Calculated properties

With r²SCAN+rVV10 with HSE06 band edges, we obtain for an Al dopant on a Mg site (Al_Mg) in ordered Mg₀.₅Zn₀.₅Se in Pmn2₁ (in the growth that favours it most) a defect formation energy ΔHD,q (q = +1, EF = EV) of -1.86 eV, a defect formation energy ΔHD,q (q = 0, EF = EV) of 1.11 eV and a defect formation energy ΔHD,q (q = -1, EF = EV) of 4.24 eV.